Calculated properties

When interstitial hafnium in Hf3ZrO8 (I-42m) (growth conditions giving the lowest defect formation energy) is calculated with r2SCAN with HSE06 band edges (remark: further charges may be stable), the formation energy with Fermi level in mid gap is 0.00 eV.

We ran r2SCAN with HSE06 band edges on Eu on Cu's site in CuNbS3 (Pnma) (in the growth that favours it most) (remark: further charges may be stable) and found that its formation energy with Fermi level in mid gap is 0.57 eV.

When a beryllium-on-germanium antisite in BeZnGe2As4 (I-42m) (growth conditions giving the lowest defect formation energy) is calculated with r2SCAN with HSE06 band edges (remark: further charges may be stable), the formation energy with Fermi level in mid gap is 0.96 eV.

We ran r2SCAN with HSE06 band edges on iron at an interstitial site in AlN (growth conditions giving the lowest defect formation energy) and found that its formation energy with Fermi level in mid gap is 5.98 eV.

We ran r2SCAN+rVV10 with HSE06 band edges on a substitutional nitrogen impurity at the tellurium site in InSiTe3 (P-31m) (growth conditions giving the lowest defect formation energy) and found that its formation energy with Fermi level in mid gap is 3.64 eV.

When interstitial O in Sr3Ga4O9 (P-1) (in the growth that favours it most) is calculated with r2SCAN with HSE06 band edges (remark: further charges may be stable), the formation energy with Fermi level in mid gap is 1.73 eV.

When the germanium vacancy in In2GeSe (I-42d) (growth conditions giving the lowest defect formation energy) is calculated with r2SCAN+rVV10 with HSE06 band edges (remark: further charges may be stable), the formation energy with Fermi level in mid gap is 1.51 eV.

When interstitial H in AgCuGa2Se4 (I-4) (in the growth that favours it most) is calculated with r2SCAN with HSE06 band edges, the formation energy with Fermi level in mid gap is 1.60 eV.

We ran r2SCAN+rVV10 with HSE06 band edges on chlorine at an interstitial site in 2H-WSe2 (P63/mmc) (growth conditions giving the lowest defect formation energy) and found that its formation energy with Fermi level in mid gap is 3.19 eV.

When a substitutional magnesium impurity at the aluminum site in Ga3AlO6 (R-3) (growth conditions giving the lowest defect formation energy) is calculated with r2SCAN with HSE06 band edges, the formation energy with Fermi level in mid gap is 0.72 eV.

We ran r2SCAN with HSE06 band edges on a substitutional terbium impurity at the titanium site in TiSiO4 (F-43m) (growth conditions giving the lowest defect formation energy) (remark: further charges may be stable) and found that its formation energy with Fermi level in mid gap is 1.71 eV.

We ran r2SCAN with HSE06 band edges on the hafnium vacancy in HfOS (P213) (growth conditions giving the lowest defect formation energy) (remark: further charges may be stable) and found that its formation energy with Fermi level in mid gap is 3.98 eV.